DFT results

- Y4C2Te (space group Cmcm): DFT-r2SCAN electron population outside the atomic regions per formula unit 0.13
- Zr7Ta (space group Fm-3m): DFT-r2SCAN electron population outside the atomic regions per formula unit 0.14
- Ba2IrN (space group P4/mmm): r²SCAN+rVV10 electron population outside the atomic regions per formula unit 0.05
- Hf3Cu2Au (space group P4mm): DFT-r2SCAN electron population outside the atomic regions per formula unit 0.27
- Sc3AgGa (space group Cmcm): DFT-r2SCAN electron population outside the atomic regions per formula unit 0.28
- La6Zn2C (space group P21/c): DFT-r2SCAN electron population outside the atomic regions per formula unit 0.22
- Y6Ni2N (space group P21/c): DFT-r2SCAN electron population outside the atomic regions per formula unit 0.38
- ScMg12 (space group I4/mmm): DFT-r2SCAN electron population outside the atomic regions per formula unit 9.57